First-principles data

When BaMg2P2 [I4/mmm] is calculated with PBEsol, the conventional cell volume (10 atoms) is 232.8 Å³. We ran r2SCAN on FeNi2 [Immm] and found that its unit cell volume is 65.70 Å³ and its number of formula units Z is 2. We ran r2SCAN+U on Ca3Cr2O7 [Cmc21] and found that its volume of the unit cell (48 atoms) is 541.0 Å³. When YScSeS [Cm] is calculated with HISS, the volume of the unit cell is 496.1 Å³ and the number of atoms in the cell is 24. When BaPoO3 [R3c] is calculated with HSE06, the conventional cell volume (hexagonal axes, 30 atoms) is 530.1 Å³. We ran r2SCAN on Sc3GaAl2N6 [Cm] and found that its conventional cell volume (24 atoms) is 301.9 Å³. We ran r2SCAN+U on Ba2Fe2O5 [C2/m] and found that its cell volume is 551.5 Å³ and its number of atoms in the cell is 36. We ran LDA on In3P2As [I-4m2] and found that its unit cell volume is 306.3 Å³, its number of formula units Z is 2 and its volume per atom is 25.52 Å³. When Sr2HfNbO6 [P4/mmm] is calculated with PBE, the cell volume is 138.2 Å³, the number of formula units Z is 1 and the volume per atom is 13.82 Å³. We ran PBEsol on Ag2Al2SSe3 [C2] and found that its unit cell volume is 368.9 Å³ and its number of formula units Z is 2. When In5GeSb3Te [P1] is calculated with r2SCAN+rVV10, the volume of the unit cell (10 atoms) is 336.9 Å³ and the volume per atom is 33.69 Å³. We ran PET-OMAD-S (machine-learned potential) on Zn7BeSe7Te [P3m1] and found that its volume of the unit cell is 358.2 Å³ and its number of atoms in the cell is 16. We ran PBEsol on SnPbZrTiO6 [Pmm2] and found that its volume of the unit cell (10 atoms) is 135.4 Å³. When Mn5FeNi4 [P4/m] is calculated with MEAM (force field) (remark: doubtful: it relaxed to a cell whose proportions differ from the given one's by over 8%), the volume of the conventional unit cell is 119.9 Å³ and the number of atoms in the cell is 10. We ran PBE on Ag3V5P6 [I-43m] and found that its volume of the conventional unit cell (Z = 4) is 1040 Å³. When VAu4 [I4/mmm] is calculated with MACE-MPA-0 (machine-learned potential), the volume of the conventional unit cell is 171.5 Å³ and the number of atoms in the cell is 10. We ran MACE-MPA-0 (machine-learned potential) on Hg2Li2SrP2 [R-3m] and found that its conventional cell volume (hexagonal axes, Z = 3) is 452.1 Å³ and its volume per atom is 21.53 Å³. We ran HSE06 on CrNbVO6 [Pc] and found that its unit cell volume (Z = 2) is 188.3 Å³. We ran PBEsol on PbGe7 [P3m1] and found that its conventional cell volume is 198.6 Å³, its number of formula units Z is 1 and its volume per atom is 24.83 Å³. We ran SevenNet-0 (machine-learned potential) on TaSiC2 [P63mc] and found that its unit cell volume (8 atoms) is 97.88 Å³ and its volume per atom is 12.24 Å³. We ran r2SCAN on Ta4Rh2N [Fd-3m] and found that its unit cell volume is 1661 Å³ and its number of atoms in the cell is 112. When TiNbCu2 [P4mm] is calculated with PBEsol, the unit cell volume (Z = 1) is 56.99 Å³. We ran r2SCAN on CrMn2InN [P4/mmm] and found that its unit cell volume is 67.45 Å³ and its number of atoms in the cell is 5. We ran PBE on Si3GeO8 [R-3] and found that its cell volume V (hexagonal axes) is 287.4 Å³ and its number of formula units Z is 3. We ran HSEsol on cesium cadmium tribromide [Pnma] and found that its unit cell volume is 665.6 Å³, its number of atoms in the cell is 20 and its volume per atom is 33.28 Å³. We ran PBEsol on Sc6Sn2Si [P-62m] and found that its unit cell volume (Z = 1) is 195.8 Å³ and its volume per atom is 21.76 Å³. When BaZn2P2 [I4/mmm] is calculated with PET-OMat-S (machine-learned potential), the conventional cell volume is 218.0 Å³ and the number of atoms in the cell is 10. We ran HSE06 on PdTl2F6 [Fm-3m] and found that its cell volume (Z = 4) is 680.1 Å³ and its volume per atom is 18.89 Å³. We ran PBEsol on CsBiSTe [R3m] and found that its unit-cell volume (hexagonal axes) is 411.9 Å³ and its number of formula units Z is 3. When Ag3Au2InSn2 [Pm] is calculated with PBEsol, the cell volume (Z = 1) is 160.1 Å³. We ran r2SCAN on NiCuAl2 [P4/mmm] and found that its conventional cell volume is 49.00 Å³ and its number of atoms in the cell is 4. When Ti8Mo2Mn [C2/m] is calculated with r2SCAN, the volume of the conventional unit cell (22 atoms) is 363.7 Å³.